DFT results

Calculations on YAu3B2 (P6/mmm) with r²SCAN-L yield a unit cell volume (6 atoms) of 94.53 Å³. With WC, we obtain for HgInGaTe4 (I-4) a unit cell volume of 459.5 Å³ and a number of atoms in the cell of 14. With SevenNet-0 (machine-learned potential), we obtain for Lu3O (P6_3/mcm) a unit cell volume (8 atoms) of 184.9 Å³ and a volume per atom of 23.11 Å³. Calculations on UOCl4 (I4/m) with r²SCAN+D4 yield a unit cell volume of 325.8 Å³ and a number of formula units Z of 2.